formula & symmetry & case & functional & result \\
\hline
PbAl$_{2}$GeO$_{6}$ & R$\bar{3}$ & - & r2SCAN+rVV10 & density 6.02 g/cc; atomisation energy per atom 5.65 eV per atom \\
L10 NiZn & P4/mmm & -2.4% biaxial strain in the (001) plane, other dimensions held & GGA-PBE & lowest zone-center optical phonon frequency (negative if imaginary) 225.0 cm^-1 \\